At the r2SCAN+rVV10 with HSE06 band edges level, WS2 on In2Se3-up (remark: this method failed a lab check: barrier for holes) shows a valence band discontinuity ΔE$_v$ (positive if higher in In$_2$Se$_3$-up) of -0.909 eV.
According to r2SCAN+rVV10 with HSE06 band edges, the 2D heterostructure CaFI/BiITe (remark: this method failed a lab check: barrier for holes) has a valence band discontinuity ΔE$_v$ (positive if higher in BiITe) of 1.28 eV.
At the r2SCAN+rVV10 with HSE06 band edges level, the 2D heterostructure PtSe$_2$/SnS (remark: this method failed a lab check: barrier for holes) shows a valence band discontinuity ΔE$_v$ (positive if higher in SnS) of 0.508 eV.
According to r2SCAN+rVV10 with HSE06 band edges, the 2D heterostructure ZrSSe/PtSe$_2$ (remark: this method failed a lab check: barrier for holes) has a valence band discontinuity ΔE$_v$ (positive if higher in PtSe$_2$) of 0.416 eV.
According to r2SCAN+rVV10 with HSE06 band edges, the 2D heterostructure Mo$_{0.25}$W$_{0.75}$S$_2$/MoSe$_2$ (remark: this method failed a lab check: barrier for holes) has a valence band discontinuity ΔE$_v$ (positive if higher in MoSe$_2$) of 0.345 eV.
According to r2SCAN+rVV10 with HSE06 band edges, the 2D heterostructure PtS$_2$/HfS$_2$ (remark: this method failed a lab check: barrier for holes) has a valence band discontinuity ΔE$_v$ (positive if higher in HfS$_2$) of 0.033 eV.
According to r2SCAN+rVV10 with HSE06 band edges, CH on PbFI (remark: this method failed a lab check: barrier for holes) has a valence band discontinuity ΔE$_v$ (positive if higher in PbFI) of -1.62 eV.
At the r2SCAN+rVV10 with HSE06 band edges level, the 2D heterostructure LaOBr/WSe$_2$ (remark: this method failed a lab check: barrier for holes) shows a valence band discontinuity ΔE$_v$ (positive if higher in WSe$_2$) of 2.69 eV.
According to r2SCAN+rVV10 with HSE06 band edges, the 2D heterostructure ZrSe$_2$/MoTe$_2$ (remark: this method failed a lab check: barrier for holes) has a valence band discontinuity ΔE$_v$ (positive if higher in MoTe$_2$) of 0.768 eV.
At the r2SCAN+rVV10 with HSE06 band edges level, CaI2 on GeH (remark: this method failed a lab check: barrier for holes) shows a valence band discontinuity ΔE$_v$ (positive if higher in GeH) of 1.96 eV.
According to r2SCAN+rVV10 with HSE06 band edges, the 2D heterostructure MgAl$_2$S$_4$/In2Se3-tet (remark: this method failed a lab check: barrier for holes) has a valence band discontinuity ΔE$_v$ (positive if higher in In$_2$Se$_3$-tet) of 0.455 eV.
At the r2SCAN+rVV10 with HSE06 band edges level, the 2D heterostructure TeO$_2$/SnSe$_2$ (remark: this method failed a lab check: barrier for holes) shows a valence band discontinuity ΔE$_v$ (positive if higher in SnSe$_2$) of 0.131 eV.
According to r2SCAN+rVV10 with HSE06 band edges, the 2D heterostructure Mo$_{0.5}$W$_{0.5}$S$_2$/PtSe$_2$ (remark: this method failed a lab check: barrier for holes) has a valence band discontinuity ΔE$_v$ (positive if higher in PtSe$_2$) of 0.168 eV.
At the r2SCAN+rVV10 with HSE06 band edges level, the 2D heterostructure Mo$_{0.75}$W$_{0.25}$Se$_2$/SnSe$_2$ (remark: this method failed a lab check: barrier for holes) shows a valence band discontinuity ΔE$_v$ (positive if higher in SnSe$_2$) of -0.961 eV.
According to r2SCAN+rVV10 with HSE06 band edges, the 2D heterostructure Bi$_2$Se$_3$/MgPSe$_3$ (remark: this method failed a lab check: barrier for holes) has a valence band discontinuity ΔE$_v$ (positive if higher in MgPSe$_3$) of -0.307 eV.
According to r2SCAN+rVV10 with HSE06 band edges, the 2D heterostructure PtSSe/ZrS$_2$ (remark: this method failed a lab check: barrier for holes) has a valence band discontinuity ΔE$_v$ (positive if higher in ZrS$_2$) of -0.903 eV.
At the r2SCAN+rVV10 with HSE06 band edges level, the 2D heterostructure PtS$_2$/ZrNBr (remark: this method failed a lab check: barrier for holes) shows a valence band discontinuity ΔE$_v$ (positive if higher in ZrNBr) of -0.124 eV.
According to r2SCAN+rVV10 with HSE06 band edges, the 2D heterostructure HfSe$_2$/MoTe$_2$ (remark: this method failed a lab check: barrier for holes) has a valence band discontinuity ΔE$_v$ (positive if higher in MoTe$_2$) of 0.716 eV.
At the r2SCAN+rVV10 with HSE06 band edges level, the 2D heterostructure PtSSe/PtTeSe (remark: this method failed a lab check: barrier for holes) shows a valence band discontinuity ΔE$_v$ (positive if higher in PtTeSe) of 0.433 eV.
At the r2SCAN+rVV10 with HSE06 band edges level, the 2D heterostructure MgBr$_2$/MoSTe (remark: this method failed a lab check: barrier for holes) shows a valence band discontinuity ΔE$_v$ (positive if higher in MoSTe) of 3.34 eV.
According to r2SCAN+rVV10 with HSE06 band edges, the 2D heterostructure phosphorene/GaSe (remark: this method failed a lab check: barrier for holes) has a valence band discontinuity ΔE$_v$ (positive if higher in GaSe) of -0.997 eV.
At the r2SCAN+rVV10 with HSE06 band edges level, the 2D heterostructure MoTe$_2$/phosphorene (remark: this method failed a lab check: barrier for holes) shows a valence band discontinuity ΔE$_v$ (positive if higher in phosphorene) of -0.234 eV.
According to r2SCAN+rVV10 with HSE06 band edges, the 2D heterostructure ZrSSe/MoSi$_2$N$_4$ (remark: this method failed a lab check: barrier for holes) has a valence band discontinuity ΔE$_v$ (positive if higher in MoSi$_2$N$_4$) of 0.362 eV.
At the r2SCAN+rVV10 with HSE06 band edges level, the 2D heterostructure PdSe$_2$/HfSe$_2$ (remark: this method failed a lab check: barrier for holes) shows a valence band discontinuity ΔE$_v$ (positive if higher in HfSe$_2$) of 0.109 eV.
According to r2SCAN+rVV10 with HSE06 band edges, the 2D heterostructure HfSe$_3$/SnSe$_2$ (remark: this method failed a lab check: barrier for holes) has a valence band discontinuity ΔE$_v$ (positive if higher in SnSe$_2$) of -0.766 eV.
At the r2SCAN+rVV10 with HSE06 band edges level, the 2D heterostructure Mo$_{0.5}$W$_{0.5}$S$_2$/GeSe (remark: this method failed a lab check: barrier for holes) shows a valence band discontinuity ΔE$_v$ (positive if higher in GeSe) of 1.002 eV.